huntite (C$_4$CaMg$_3$O$_{12}$) by PBE => conventional cell volume (hexagonal axes, 60 atoms) 632.4 Å³
NbRuCo2 (space group P4/mmm) by PBEsol => unit-cell volume (4 atoms) 50.02 Å³, volume per atom 12.51 Å³
YScN2 (space group R3m) by r²SCAN => unit cell volume (hexagonal axes, 48 atoms) 624.1 Å³
Br$_6$CaTh (space group C2/m, monoclinic) by rVV10 => conventional cell volume (16 atoms) 566.0 Å³, volume per atom 35.38 Å³
Dy3Re2B10 (space group P2/m) by PBE => volume of the conventional unit cell 161.8 Å³, number of formula units Z 1, volume per atom 10.79 Å³
In$_3$NP$_2$ (space group I-4m2, tetragonal) by r²SCAN => volume of the unit cell 263.1 Å³, number of formula units Z 2
Na$_2$S (space group P4$_2$/mmc, tetragonal) by r²SCAN => cell volume (6 atoms) 139.7 Å³
YbMgB24C4 (space group Imm2) by r²SCAN => unit cell volume 442.8 Å³, number of formula units Z 2
Cr$_8$GaTe$_{16}$ (space group P-4m2, tetragonal) by r2SCAN+rVV10 => unit-cell volume (Z = 1) 670.8 Å³, volume per atom 26.83 Å³
AsBi$_2$ClSe (space group I-4m2, tetragonal) by TPSS => conventional cell volume (Z = 2) 277.8 Å³
Al$_5$CuW$_2$ (space group P4/mmm, tetragonal) by SevenNet-l3i5 (machine-learned potential) => unit cell volume (Z = 1) 117.9 Å³
I$_2$LaO$_2$Y (space group P4mm, tetragonal) by r2SCAN+rVV10 => volume of the unit cell 149.8 Å³, number of atoms in the cell 6
Rb2HfCl4Br2 (space group I4/m) by PBEsol => cell volume (Z = 2) 550.9 Å³
Pd2PtCo3O6 (space group C2/m) by PET-OMAD-S (machine-learned potential) => cell volume (24 atoms) 241.4 Å³
S$_3$Sc$_2$ (space group C2/m, monoclinic) by r²SCAN => unit cell volume 657.6 Å³, number of formula units Z 6
Lu5Ge3 (space group P63/mcm) by vdW-DF2 => volume of the conventional unit cell 393.1 Å³, number of atoms in the cell 16
HfO$_5$W (space group I4mm, tetragonal) by CHGNet 0.3.0 (machine-learned potential) => volume of the unit cell 273.0 Å³, number of atoms in the cell 14, volume per atom 19.50 Å³
Mo$_4$N$_8$Zn$_2$Zr (space group P2/c, monoclinic) by r²SCAN => volume of the conventional unit cell 314.4 Å³, number of atoms in the cell 30
Li4WO5 (space group I4) by r²SCAN => volume of the conventional unit cell 176.6 Å³, number of formula units Z 2
AlGaN$_3$Sc (space group P3m1, trigonal) by PBEsol => volume of the conventional unit cell (6 atoms) 58.19 Å³
Ta3TiV6W2 (space group R3m) by r²SCAN => cell volume V (hexagonal axes, Z = 3) 554.9 Å³, volume per atom 15.41 Å³
zinc blende CdO by r2SCAN+rVV10 => cell volume (8 atoms) 129.0 Å³
Ga$_2$SY$_4$ (space group C2/m, monoclinic) by r²SCAN => volume of the unit cell 345.2 Å³, number of atoms in the cell 14
Ni3AuS (space group Pm-3m) by r²SCAN => unit-cell volume 69.13 Å³, number of atoms in the cell 5, volume per atom 13.83 Å³
WNbVSi6 (space group P2) by rev-vdW-DF2 => unit cell volume (9 atoms) 123.9 Å³
KNa11BiNb3O16 (space group P1) by r²SCAN => unit cell volume (32 atoms) 408.0 Å³, volume per atom 12.75 Å³
Bi$_3$Ca$_3$Rh$_2$ (space group Cmcm, orthorhombic) by PBEsol => unit cell volume 795.2 Å³, number of formula units Z 4
In2AlN3 (space group Cmc21) by r²SCAN => cell volume V (Z = 4) 327.8 Å³
B2 ScPt (space group Pm-3m) by r²SCAN => volume of the conventional unit cell (2 atoms) 35.44 Å³, volume per atom 17.72 Å³
Hf$_2$PtS$_4$Se$_2$ (space group P3m1, trigonal) by rVV10 => unit cell volume (Z = 1) 204.4 Å³
HP$_5$Sr$_8$ (space group I-4, tetragonal) by r2SCAN+rVV10 => unit cell volume 777.0 Å³, number of formula units Z 2
ordered MoIn$_{0.5}$Ga$_{0.5}$O$_4$ (space group C2, monoclinic) by PBEsol (remark: doubtful) => unit-cell volume (24 atoms) 263.1 Å³, volume per atom 10.96 Å³